First-principles data

Formula & Symmetry & Theory & Result \\
\hline
ordered Ga$_{0.2}$Al$_{0.8}$P & Cm & MACE-MPA-0 (machine-learned potential) & unit-cell volume (20 atoms) 414.9 Å³; volume per atom 20.74 Å³ \\
BiAsO$_{3}$ & P2$_{1}$/m & HSE06 & unit-cell volume (10 atoms) 152.5 Å³ \\
NbFeC$_{2}$ & R-3m & r2SCAN & unit-cell volume (hexagonal axes, Z = 3) 115.0 Å³; volume per atom 9.580 Å³ \\
cubic GeS & Fm-3m & r²SCAN+rVV10 & unit-cell volume (Z = 4) 155.2 Å³ \\
MgSi$_{7}$C$_{7}$ & P3m1 & PBEsol & unit-cell volume (15 atoms) 161.4 Å³ \\
ScSF & P63/mmc & r2SCAN & unit-cell volume 87.41 Å³; number of atoms in the cell 6; volume per atom 14.57 Å³ \\
Cd$_{3}$ZnTe$_{2}$Se$_{2}$ & C2 & vdW-DF-cx & unit-cell volume 483.2 Å³; number of formula units Z 2 \\
K$_{3}$VCl$_{6}$ & P2$_{1}$/c & r²SCAN+U+rVV10 & unit-cell volume 547.6 Å³; number of atoms in the cell 20 \\
LaRh2Zn3 & P6/mmm & PET-MAD-S 1.6 (machine-learned potential) & unit-cell volume (Z = 1) 104.1 Å³ \\
ScPt9Sb2 & P4/mmm & r2SCAN & unit-cell volume 196.1 Å³; number of formula units Z 1 \\
SrMgCr4O8 & Imm2 & PBE+U & unit-cell volume 389.5 Å³; number of atoms in the cell 28; volume per atom 13.91 Å³ \\
In$_{2}$SnGeTe$_{6}$ & P31m & BEEF-vdW & unit-cell volume 363.9 Å³; number of atoms in the cell 10; volume per atom 36.39 Å³ \\
In$_{2}$GaAlAs$_{4}$ & Cm & PBE & unit-cell volume 423.1 Å³; number of formula units Z 2 \\
Lu$_{4}$Ni$_{3}$Si$_{3}$I & Pmm2 & r2SCAN & unit-cell volume 217.8 Å³; number of atoms in the cell 11 \\
PbCuPF & P4/mmm & PBE & unit-cell volume (Z = 1) 78.46 Å³ \\
Zn$_{6}$STe$_{5}$ & Cm & PBE & unit-cell volume 668.5 Å³; number of formula units Z 2 \\